Calculated properties

With GGA-PBEsol, we obtain for MnBiO4 (Cmmm) a conventional cell volume (12 atoms) of 143.5 Å³. Calculations on trigonal Cd₂Hg₄S₃Te₃ (P3m1, #156) with PET-MAD-S 1.6 (machine-learned potential) yield a unit cell volume of 363.8 Å³ and a number of atoms in the cell of 12. With r²SCAN, we obtain for rhombohedral Re₃C₂ (R3̄m, #166) a conventional cell volume (hexagonal axes, 15 atoms) of 163.7 Å³ and a volume per atom of 10.91 Å³. Calculations on cubic RhAl₃ (Pm3̄n, #223) with rVV10 yield a cell volume V (8 atoms) of 119.5 Å³ and a volume per atom of 14.94 Å³. With HSE, we obtain for trigonal LaCrTeO₆ (P3̄1c, #163) a unit cell volume of 239.8 Å³, a number of formula units Z of 2 and a volume per atom of 13.32 Å³. With r2SCAN+rVV10, we obtain for orthorhombic Fr₅InTe₄ (I222, #23) a cell volume (Z = 2) of 1136 Å³. With r2SCAN+rVV10, we obtain for monoclinic MoPt₃Se₈ (C2/m, #12) a unit-cell volume (Z = 2) of 511.0 Å³. With PET-OMAD-S (machine-learned potential), we obtain for tetragonal ordered Mg₀.₂₅Zn₀.₇₅S (P4̄m2, #115) a cell volume (8 atoms) of 160.1 Å³. Calculations on cubic Zr₂AgZn (Fm3̄m, #225) with r²SCAN yield a cell volume of 312.5 Å³ and a number of formula units Z of 4. With GGA-PBE, we obtain for calcite-type ScBO₃ (R3̄c, #167) a conventional cell volume (hexagonal axes, Z = 6) of 308.8 Å³. Calculations on tetragonal NaBa₂GdTe₄ (I4/mmm, #139) with r2SCAN+rVV10 yield a volume of the conventional unit cell of 612.6 Å³, a number of formula units Z of 2 and a volume per atom of 38.29 Å³. With GGA-PBE, we obtain for monoclinic ZrTiSi₄ (Pm, #6) a unit cell volume of 93.54 Å³, a number of formula units Z of 1 and a volume per atom of 15.59 Å³. Calculations on orthorhombic InGa₂N₂As (Imm2, #44) with MACE-MPA-0 (machine-learned potential) (remark: doubtful: it relaxed to a cell whose proportions differ from the given one's by over 8%) yield a conventional cell volume of 196.5 Å³ and a number of formula units Z of 2. Calculations on rhombohedral SrLa₂SnO₆ (R3̄, #148) with PET-OMat-S (machine-learned potential) yield a unit-cell volume (hexagonal axes, Z = 3) of 485.2 Å³. With LDA, we obtain for rhombohedral RbCrF₆ (R3̄, #148) a volume of the unit cell (hexagonal axes, 24 atoms) of 313.0 Å³. Calculations on C13H11NNiO6 (P-1) with r2SCAN+rVV10 yield a unit cell volume of 593.9 Å³, a number of formula units Z of 2 and a volume per atom of 9.280 Å³. Calculations on orthorhombic ordered K₂Mg₀.₅Cd₀.₅O₂ (I222, #23) with r²SCAN yield a volume of the conventional unit cell of 361.2 Å³, a number of atoms in the cell of 20 and a volume per atom of 18.06 Å³. Calculations on trigonal KHf₂Cl₆ (P3̄1m, #162) with LDA yield a cell volume V (Z = 1) of 229.6 Å³. Calculations on tetragonal BeCdSn₂Bi₄ (I4̄, #82) with GGA-PBEsol yield a unit cell volume of 539.2 Å³ and a number of atoms in the cell of 16. Calculations on rhombohedral Mg₄NiO₅ (R3̄m, #166) with r2SCAN+U yield a cell volume V (hexagonal axes, 90 atoms) of 837.0 Å³ and a volume per atom of 9.300 Å³. Calculations on trigonal TiW₃Al₂C₂ (P3m1, #156) with GGA-PBEsol yield a unit cell volume (Z = 1) of 104.7 Å³. Calculations on tetragonal Zr₅NbSi₄ (P4/m, #83) with PET-OMAD-S (machine-learned potential) yield a volume of the conventional unit cell of 177.7 Å³ and a number of formula units Z of 1. With r²SCAN, we obtain for rhombohedral In (R3̄m, #166) a volume of the unit cell (hexagonal axes) of 1178 Å³ and a number of atoms in the cell of 36. With rev-vdW-DF2, we obtain for LiCaCl3 (Cmc21) a unit cell volume (20 atoms) of 445.8 Å³.